First-principles data

YScSb2O8 (No. 119) / DFT (r2SCAN) / volume of the conventional unit cell 331.7 Å³ / number of atoms in the cell 24